Simulation summary

PET-OMat-S (machine-learned potential) gives NiPt<sub>2</sub>W in I4/mmm a volume of the conventional unit cell (8 atoms) of 114.8 Å³.
r2SCAN gives In<sub>2</sub>P<sub>2</sub>O<sub>7</sub> in P2<sub>1</sub>/c a unit-cell volume (Z = 4) of 645.9 Å³.
r2SCAN gives In<sub>5</sub>Sb<sub>3</sub>S<sub>3</sub> in Pmm2 a unit cell volume of 366.0 Å³ and a number of formula units Z of 1.
SevenNet-0+D3(BJ) (machine-learned potential) gives NbTaAu<sub>2</sub>Ag<sub>4</sub>S<sub>8</sub> in P-4m2 a cell volume V of 414.9 Å³, a number of atoms in the cell of 16 and a volume per atom of 25.93 Å³.
PBEsol gives RbSnBi in P63mc a unit-cell volume (6 atoms) of 239.0 Å³.
r²SCAN0 gives PdK<sub>2</sub>Se<sub>10</sub> in Pbam a unit cell volume of 1578 Å³ and a number of formula units Z of 4.
r2SCAN gives Pt<sub>2</sub>MnLa in R-3m a cell volume (hexagonal axes, Z = 3) of 254.3 Å³.
SCAN predicts that MgAg2GeSe4 in I-42m has a unit cell volume (Z = 2) of 410.5 Å³.
HSE06+D3 gives Zn<sub>2</sub>SrP<sub>2</sub> in P-3m1 a cell volume (5 atoms) of 98.20 Å³.
PBEsol predicts that InZr<sub>2</sub>N in R-3m has a unit-cell volume (hexagonal axes, 12 atoms) of 204.5 Å³ and a volume per atom of 17.04 Å³.
r²SCAN+rVV10 gives Cs2CaCl4 in I4/mmm a unit-cell volume (Z = 2) of 486.9 Å³.
r2SCAN gives Ga<sub>2</sub>ScN<sub>3</sub> in Imm2 a volume of the unit cell (Z = 2) of 149.2 Å³.
rev-vdW-DF2 gives Sn<sub>3</sub>AlPt<sub>3</sub>CuTe<sub>4</sub> in P1 a unit-cell volume of 275.5 Å³ and a number of atoms in the cell of 12.
r2SCAN predicts that Sr7Pa4HfF44 in P1 has a conventional cell volume (Z = 1) of 887.6 Å³.
r2SCAN gives LaSr<sub>4</sub>Ba in Amm2 a unit cell volume (12 atoms) of 641.3 Å³.
PET-OMAD-S (machine-learned potential) predicts that Ag<sub>2</sub>LiSi in Fm-3m has a volume of the unit cell of 234.5 Å³ and a number of formula units Z of 4.
r²SCAN+rVV10 gives Ag<sub>2</sub>GeTe<sub>3</sub> in Imm2 a conventional cell volume of 369.4 Å³, a number of atoms in the cell of 12 and a volume per atom of 30.78 Å³.
r2SCAN predicts that MoZrN<sub>2</sub> in R-3m has a unit cell volume (hexagonal axes) of 132.2 Å³ and a number of formula units Z of 3.
r2SCAN predicts that RhZr<sub>3</sub>N in Cmcm has a cell volume (Z = 4) of 337.1 Å³ and a volume per atom of 16.86 Å³.
r2SCAN predicts that Ga<sub>17</sub>ZnN<sub>18</sub> in Cm has a unit cell volume of 1642 Å³ and a number of atoms in the cell of 144.
r²SCAN+rVV10 predicts that Mo<sub>3</sub>KSe<sub>3</sub> in P6<sub>3</sub>/m has a unit-cell volume of 316.4 Å³ and a number of formula units Z of 2.
SevenNet-l3i5 (machine-learned potential) predicts that CsCd4PAs2 in P4/mmm has a cell volume V of 223.4 Å³ and a number of atoms in the cell of 8.
PBEsol gives PtSrBaO<sub>3</sub> in C2/m a unit cell volume of 384.7 Å³, a number of formula units Z of 4 and a volume per atom of 16.03 Å³.
r2SCAN gives GaIn<sub>3</sub>Ir<sub>2</sub>Ca<sub>2</sub> in Cm a unit cell volume of 345.0 Å³ and a number of formula units Z of 2.
PBEsol predicts that Li<sub>8</sub>SiGeO<sub>8</sub> in Amm2 has a volume of the conventional unit cell of 334.1 Å³ and a number of formula units Z of 2.
PBEsol predicts that Ba4H4At3I in I4mm has a conventional cell volume of 684.8 Å³, a number of formula units Z of 2 and a volume per atom of 28.54 Å³.
r2SCAN gives CsAl3(Se2O5)3(SeO3)2 in P-62c a unit cell volume (Z = 2) of 988.0 Å³.
r²SCAN+U gives Sr3CoNbO7 in P1 a volume of the unit cell (48 atoms) of 652.8 Å³.
LDA gives ordered SnS<sub>1.25</sub>Se<sub>0.75</sub> in P3m1 a unit-cell volume of 273.1 Å³, a number of atoms in the cell of 12 and a volume per atom of 22.76 Å³.
r2SCAN predicts that SnPt<sub>5</sub>CoSc in P4/mmm has a unit cell volume of 124.6 Å³ and a number of atoms in the cell of 8.
TM gives VNbLi<sub>2</sub>S<sub>4</sub> in P-6m2 (remark: doubtful: the cell isn't fully relaxed) a unit cell volume (8 atoms) of 118.4 Å³.
SCAN+rVV10 predicts that NiSc<sub>2</sub>As in Amm2 has a volume of the unit cell (8 atoms) of 139.3 Å³.